Calculated properties

- ReTiS3Se in No. 160: r2SCAN+D3(BJ) volume of the conventional unit cell (hexagonal axes, 18 atoms) 334.6 Å³
- CrAg2O2 in No. 164: BLYP conventional cell volume 70.40 Å³, number of formula units Z 1, volume per atom 14.08 Å³
- AlScB3 in No. 166: r2SCAN unit cell volume (hexagonal axes) 306.9 Å³, number of atoms in the cell 30, volume per atom 10.23 Å³
- Sn8AgAu in No. 21: PBEsol conventional cell volume 498.6 Å³, number of formula units Z 2
- Zn4CoHf5 in No. 123: r2SCAN+rVV10 cell volume (10 atoms) 169.7 Å³, volume per atom 16.97 Å³
- Cu3GeO4 in No. 160: r2SCAN unit-cell volume (hexagonal axes) 280.1 Å³, number of atoms in the cell 24
- GeSi2O2 in No. 132: r2SCAN unit-cell volume (20 atoms) 354.0 Å³
- BaZn in P4/mmm: r2SCAN unit-cell volume 68.00 Å³, number of formula units Z 1, volume per atom 34.00 Å³
- (H3O)GeCl3 in R3: r2SCAN+D4 volume of the unit cell (hexagonal axes) 494.9 Å³, number of formula units Z 3
- InYS2 in No. 166: PBE volume of the unit cell (hexagonal axes) 311.9 Å³, number of formula units Z 3, volume per atom 25.99 Å³
- SiGe in No. 44: GFN1-xTB (tight binding) volume of the unit cell (20 atoms) 461.8 Å³, volume per atom 23.09 Å³
- Sc2GeTe4 in No. 12: PBEsol unit cell volume 400.2 Å³, number of formula units Z 2, volume per atom 28.59 Å³
- InBP2 in No. 160: LDA conventional cell volume (hexagonal axes) 212.9 Å³, number of atoms in the cell 12
- La3Pt2Zn3 in Cmcm: r2SCAN volume of the conventional unit cell (32 atoms) 762.2 Å³, volume per atom 23.82 Å³
- GaCuGe2N4 in No. 82: r2SCANh unit-cell volume 176.5 Å³, number of atoms in the cell 16
- Al10Ru2Pr in No. 63: r2SCAN conventional cell volume 853.3 Å³, number of atoms in the cell 52
- ZnCdMgF6 in No. 102: HSEsol unit-cell volume 220.3 Å³, number of formula units Z 2
- GaMnZnCuO4 in No. 82: r2SCAN+U cell volume V (16 atoms) 195.2 Å³
- hawleyite (cadmium monosulfide): vdW-DF-cx volume of the conventional unit cell (Z = 4) 199.8 Å³
- KAg9Al2 in I41/amd: r2SCAN conventional cell volume (Z = 4) 925.0 Å³, volume per atom 19.27 Å³
- bcc vanadium metal: PBE volume of the unit cell (2 atoms) 26.95 Å³
- Li4P3 in No. 62: r2SCAN unit cell volume 439.6 Å³, number of formula units Z 4
- Ga2Gd in No. 191: r2SCAN unit cell volume 63.81 Å³, number of formula units Z 1
- Se7S in No. 8: rev-vdW-DF2 unit-cell volume 379.4 Å³, number of atoms in the cell 16, volume per atom 23.71 Å³
- Pd2Ac2O5 in No. 46: r2SCAN unit-cell volume 544.3 Å³, number of atoms in the cell 36, volume per atom 15.12 Å³
- YLiI4 in No. 12: PET-OMat-S+D3(BJ) (machine-learned potential) volume of the conventional unit cell (48 atoms) 1730 Å³
- Pt3Co7 in No. 12: r2SCAN conventional cell volume 248.7 Å³, number of atoms in the cell 20, volume per atom 12.44 Å³
- litharge (plumbous oxide): r2SCAN+D3(BJ) conventional cell volume (4 atoms) 80.20 Å³, volume per atom 20.05 Å³
- ZrNbCo4 in F-43m: r2SCAN volume of the unit cell (24 atoms) 322.8 Å³
- Al3Li2Si in No. 115: r2SCAN unit cell volume 111.0 Å³, number of atoms in the cell 6
- LiScTeSe in P3m1: r2SCAN+rVV10 unit cell volume (Z = 1) 100.9 Å³
- SnMgKRbTe4 in No. 23: PBEsol volume of the conventional unit cell 542.7 Å³, number of formula units Z 2